Compound; Space group; Functional; Remark; Result
tetragonal Ga₂AgHf; No. 123; SCAN; -; "unit-cell volume 67.45 Å³; number of atoms in the cell 4; volume per atom 16.86 Å³"
ScAlN2; P4/mmm; r²SCAN+D3(BJ); -; "volume of the unit cell 39.58 Å³; number of atoms in the cell 4"
rhombohedral GaCoLa₂; No. 160; BEEF-vdW; doubtful: it relaxed to a cell whose proportions differ from the given one's by over 8%; volume of the unit cell (hexagonal axes, Z = 3) 321.6 Å³
hexagonal NaKRbSb; No. 186; r2SCAN meta-GGA; -; "volume of the unit cell 317.0 Å³; number of atoms in the cell 8"